{"formula": "VAs₂", "sg": "No. 12", "xc": "r²SCAN+rVV10", "volume of the unit cell [Å³]": 190.2, "number of atoms in the cell": 12}
{"formula": "Sc₂SeI₄", "sg": "No. 139", "xc": "LDA", "unit cell volume [Å³]": 387.4, "number of formula units Z": 2}